When ScNiAs [P63/mmc] (nonmagnetic calculation) is calculated with r²SCAN, the shear modulus μ is 66 GPa and the elastic modulus is 170 GPa. We ran r²SCAN on ZrPdSn [F-43m] and found that its shear modulus μ is 61.8 GPa and its elastic modulus is 160 GPa. When CsAu3S2 [P-3m1] is calculated with r2SCAN+rVV10, the shear modulus μ is 8 GPa and the elastic modulus is 20 GPa. We ran r²SCAN on WIr [P4/mmm] and found that its shear modulus μ is 211 GPa and its elastic modulus is 529 GPa. We ran r²SCAN on SrZnBi2 [I4/mmm] and found that its shear modulus μ is 21 GPa and its elastic modulus is 53 GPa. We ran r2SCAN+rVV10 on LiAg3Br4 [P-43m] and found that its shear modulus μ is 1.5 GPa and its elastic modulus is 4.4 GPa. We ran r²SCAN on MoAu2 [Immm] and found that its shear modulus μ is 47 GPa and its elastic modulus is 129 GPa. When TlUO3 [Fd-3m] is calculated with r²SCAN, the shear modulus μ is 44 GPa and the elastic modulus is 115 GPa. When Heusler Ru2TiSn is calculated with GGA-PBE, the shear modulus μ is 108 GPa and the elastic modulus is 277 GPa. We ran r²SCAN on C11b Ti2Pd and found that its shear modulus μ is 65.4 GPa and its elastic modulus is 172 GPa. Experiment gives LaF3 (P-3c1) a shear modulus of 46 GPa and a Young's modulus of 120 GPa. We ran r²SCAN on LaF3 [P63/mmc] and found that its shear modulus μ is 35 GPa and its elastic modulus is 96 GPa. We ran GGA-PBE on BaMg2 [P63/mmc] and found that its shear modulus μ is 13 GPa and its elastic modulus is 32 GPa. We ran r²SCAN on PdAu2In3 [Cmcm] and found that its shear modulus μ is 19 GPa and its elastic modulus is 52 GPa. We ran r2SCAN+rVV10 on KBeP [P63/mmc] and found that its shear modulus μ is 39 GPa and its elastic modulus is 94 GPa. Measurements on FeSiO3 (ferrosilite, Pbca) find a shear modulus of 54 GPa. We ran r²SCAN on FeSiO3 [Pnma] and found that its shear modulus μ is 158 GPa and its elastic modulus is 396 GPa. When LiAgB2O4 [P1] is calculated with r2SCAN+rVV10, the shear modulus μ is 29 GPa and the elastic modulus is 75 GPa. When Pt7ZnSi [Amm2] is calculated with r²SCAN, the shear modulus μ is 75 GPa and the elastic modulus is 205 GPa. When ZrTi2Ni9 [R-3m] is calculated with r²SCAN, the shear modulus μ is 95 GPa and the elastic modulus is 247 GPa. We ran r²SCAN on Zr3Ti3B2S4 [P3m1] and found that its shear modulus μ is 112 GPa and its elastic modulus is 270 GPa. When LiBC [P63/mmc] is calculated with GGA-PBE, the shear modulus μ is 130.1 GPa and the elastic modulus is 304 GPa. We ran r2SCAN+rVV10 on Cs2LiCo(CN)6 [Fm-3m] (nonmagnetic calculation) and found that its shear modulus μ is 10 GPa and its elastic modulus is 26 GPa. We ran r²SCAN on Pd6Al2Ge [P-62m] and found that its shear modulus μ is 38.5 GPa and its elastic modulus is 107 GPa. When V3O2N [P4/mmm] is calculated with GGA-PBE, the shear modulus μ is 167 GPa and the elastic modulus is 414 GPa. When LuPdP [Pnma] is calculated with r²SCAN, the shear modulus μ is 70 GPa and the elastic modulus is 179 GPa. We ran r2SCAN+rVV10 on CsCo2NbO6 [C2/m] and found that its shear modulus μ is 28 GPa and its elastic modulus is 74 GPa. We ran r²SCAN on Y2ZnSb4 [I-4m2] (nonmagnetic calculation) and found that its shear modulus μ is 32 GPa and its elastic modulus is 81 GPa. We ran r²SCAN on collapsed tetragonal CaFe2As2 [I4/mmm] (nonmagnetic calculation) and found that its shear modulus μ is 64 GPa and its elastic modulus is 156 GPa. When CaMnTc2O6 [R3] is calculated with r²SCAN, the shear modulus μ is 76 GPa and the elastic modulus is 201 GPa. When EuCr2As2 [I4/mmm] is calculated with r²SCAN, the shear modulus μ is 31.4 GPa and the elastic modulus is 80 GPa. When NbRuSi [P-62m] is calculated with r²SCAN, the shear modulus μ is 110 GPa and the elastic modulus is 288 GPa. We ran r²SCAN on Sc2CuAl3 [R-3m] and found that its shear modulus μ is 71 GPa and its elastic modulus is 172 GPa. Measurements on ZnO (P63mc) find a shear modulus of 45.6 GPa (polycrystal, 298 K, density 5700 kg/m3, read from graph) and a Young's modulus of 123 GPa (298 K, isotropic average from single-crystal elastic constants). When ZnO [F-43m] is calculated with r2SCAN+rVV10, the shear modulus μ is 39 GPa and the elastic modulus is 108 GPa.